DFT results

HISS run on Sr2Cu2Zn [C2/m] finished: unit-cell volume = 259.2 Å³, number of formula units Z = 2
r2SCAN run on manganese aluminum boride Mn₃Al₂B₂ [#65] finished: cell volume = 153.3 Å³, number of formula units Z = 2
r2SCAN run on calcium rhodium silicide CaRh₃Si₂ [#74] finished: unit-cell volume (Z = 4) = 380.9 Å³, volume per atom = 15.87 Å³
MACE-MPA-0 (machine-learned potential) run on intermetallic TaW₂Sn [#40] finished: unit cell volume (Z = 4) = 275.8 Å³
r2SCAN run on molybdenum gold nitride Mo₃Au₂N₂ [#164] finished: unit cell volume (7 atoms) = 90.37 Å³
PBEsol run on intermetallic Ca₂MgAg₄Al₃ [#115] finished: conventional cell volume (Z = 1) = 208.8 Å³
r2SCAN run on intermetallic ScMn₂FeIr₄ [#65] finished: unit cell volume = 232.5 Å³, number of formula units Z = 2, volume per atom = 14.53 Å³
PBE+D3 run on sodium rubidium fluoride Na₃RbF₄ [#221] finished: cell volume V = 131.7 Å³, number of formula units Z = 1
r2SCAN run on lead fluoride PbF₂ [#92] finished: unit cell volume (Z = 4) = 211.7 Å³
PBEsol run on cadmium zinc beryllium telluride Cd₂ZnBeTe₄ [#82] finished: unit cell volume = 464.5 Å³, number of formula units Z = 2, volume per atom = 29.03 Å³
r2SCAN+rVV10 run on mercury gallium selenide Hg₃Ga₄Se₉ [#1] finished: conventional cell volume = 414.9 Å³, number of formula units Z = 1
PBEsol run on C15 ZrCo2 [Fd-3m] finished: unit cell volume (Z = 8) = 314.3 Å³
PBEsol run on Ta₃Ge₄Si₂ [#21] finished: conventional cell volume (18 atoms) = 276.3 Å³, volume per atom = 15.35 Å³
r2SCAN run on KIO₃ [#160] finished: volume of the conventional unit cell (hexagonal axes, Z = 3) = 429.8 Å³
r2SCAN run on intermetallic BaCa [#164] finished: volume of the conventional unit cell = 212.2 Å³, number of formula units Z = 2, volume per atom = 53.06 Å³
PBEsol run on InGa₂BSb₄ [#160] finished: unit cell volume (hexagonal axes) = 653.1 Å³, number of atoms in the cell = 24, volume per atom = 27.21 Å³
BLYP run on tetragonal rutile VO₂ finished: unit cell volume = 61.57 Å³, number of formula units Z = 2, volume per atom = 10.26 Å³
r2SCAN+rVV10 run on NiPd2Te2 [P63/mmc] finished: volume of the unit cell (10 atoms) = 213.2 Å³
PET-OMat-S (machine-learned potential) run on cobalt palladium silicide CoPdSi₄ [#166] finished: volume of the unit cell (hexagonal axes) = 520.7 Å³, number of formula units Z = 6
r2SCAN run on intermetallic Y₃MgPd₄ [#123] finished: conventional cell volume (Z = 1) = 161.5 Å³
r2SCAN+rVV10 run on indium gallium sulfide InGa₃S₄ [#64] finished: unit cell volume (64 atoms) = 1458 Å³
PBE run on osmium antimonide OsSb₂ [#58] finished: unit-cell volume = 132.4 Å³, number of formula units Z = 2
r2SCAN run on CdHgSnSiBi₄ [#82] finished: cell volume = 577.0 Å³, number of formula units Z = 2
PET-MAD-S 1.6+D3(BJ) (machine-learned potential) run on rock-salt SrTe [Fm-3m] finished: volume of the conventional unit cell (8 atoms) = 293.6 Å³
r2SCAN run on Ca7CrTa32O88 [C2] finished: cell volume (Z = 2) = 3295 Å³, volume per atom = 12.87 Å³
r2SCAN+rVV10 run on sodium thallium bromide NaTlBr₄ [#19] finished: unit cell volume (24 atoms) = 756.5 Å³
PBEsol run on intermetallic FeRhPt₄ [#38] finished: cell volume (12 atoms) = 172.3 Å³
vdW-DF-C09 run on LaGa2 [Imma] finished: conventional cell volume = 268.5 Å³, number of formula units Z = 4
r2SCAN run on titanium technetium nitride Ti₃TcN [#221] finished: cell volume = 68.35 Å³, number of formula units Z = 1
HSE06 run on niobium nitride NbN [#160] finished: unit-cell volume (hexagonal axes, 12 atoms) = 127.1 Å³, volume per atom = 10.59 Å³
r2SCAN run on lanthanum iridium germanide LaIrGe [#194] finished: conventional cell volume (Z = 2) = 135.1 Å³
PET-MAD-S 1.6 (machine-learned potential) run on CdCN2 [R-3m] finished: cell volume (hexagonal axes) = 158.2 Å³, number of atoms in the cell = 12